Calculated properties

Calculations on CoSiO<sub>3</sub> orthopyroxene with r2SCAN+U yield an energy offset ΔE to the next same-spin valence band of 0.00 eV.
With r2SCAN+rVV10, we obtain for BaMg<sub>2</sub>MnTe<sub>4</sub> [Cmcm, orthorhombic] an energy offset ΔE to the next same-spin valence band of 0.10 eV.
With r2SCAN+U, we obtain for MnGe<sub>2</sub>F<sub>6</sub> [P2<sub>1</sub>/c, monoclinic] an energy offset ΔE to the next same-spin valence band of 0.21 eV.
With r2SCAN+U, we obtain for HgNiGe<sub>2</sub>O<sub>6</sub> [C2/c, monoclinic] an energy offset ΔE to the next same-spin valence band of 0.09 eV.
Calculations on KUSe<sub>3</sub>S [P2<sub>1</sub>/m, monoclinic] with r2SCAN+rVV10 yield an energy offset ΔE to the next same-spin valence band of 0.00 eV.
Calculations on Rb<sub>3</sub>HgNi<sub>2</sub>F<sub>9</sub> [P-3m1, trigonal] with r2SCAN+U yield an energy offset ΔE to the next same-spin valence band of 0.00 eV.
Calculations on CrSbSe [P2<sub>1</sub>/c, monoclinic] with DFT-r2SCAN yield an energy offset ΔE to the next same-spin valence band of 0.47 eV.
Calculations on Fe2OBr3 [C2/m] with r2SCAN+U+rVV10 yield an energy offset ΔE to the next same-spin valence band of 0.20 eV.
With r2SCAN+U, we obtain for ZrV<sub>2</sub>F<sub>8</sub> [C2/m, monoclinic] an energy offset ΔE to the next same-spin valence band of 0.01 eV.
With DFT-r2SCAN, we obtain for BaBi(PO<sub>4</sub>)<sub>2</sub> [P-3, trigonal] an energy offset ΔE to the next same-spin valence band of 0.79 eV.
With r2SCAN+rVV10, we obtain for Rb2OsBr6 [I4/mmm] an energy offset ΔE to the next same-spin valence band of 0.44 eV.
With r2SCAN+U, we obtain for SrMnF6 [P-31c] an energy offset ΔE to the next same-spin valence band of 0.02 eV.
With DFT-r2SCAN, we obtain for CmTaO4 [P2/c] an energy offset ΔE to the next same-spin valence band of 0.03 eV.
With DFT-r2SCAN, we obtain for NaLi2NpCl6 [R3] an energy offset ΔE to the next same-spin valence band of 0.10 eV and an energy spacing ΔE between the α- and β-spin valence-band tops of 2.71 eV.
With r2SCAN+rVV10, we obtain for Os<sub>2</sub>OCl<sub>8</sub> [C2/m, monoclinic] an energy offset ΔE to the next same-spin valence band of 0.07 eV.
Calculations on Cs<sub>3</sub>AgMn<sub>2</sub>Br<sub>8</sub> [P-3m1, trigonal] with r2SCAN+U+rVV10 yield an energy offset ΔE to the next same-spin valence band of 0.18 eV.